Simulation summary

r2SCAN+rVV10 run on cubic TbHg (100) on top of orthorhombic Ta3N5 (110) finished: shortest interatomic distance across the interface = 2.23 angstrom, interface dipole = -0.81 eV
r2SCAN meta-GGA run on orthorhombic Y6RuCu5 intermetallic [Cmmm, No. 65] finished: shortest Y–Cu bond length = 2.95 angstrom, shortest Y–Ru bond length = 2.95 angstrom
r2SCAN meta-GGA run on tetragonal Sc5Ni2Ag intermetallic [I4/mcm, No. 140] finished: 3d-projected local density of states at the Fermi level per eV per scandium atom = 0.99, 3d-projected local density of states at the Fermi level per eV per nickel atom = 0.26, 4d-projected local density of states at the Fermi level per eV per silver atom = 0.044
r2SCAN meta-GGA run on cubic scandium nickel arsenide (ScNiAs) [F-43m, No. 216] finished: E_f = -1.08 eV atom⁻¹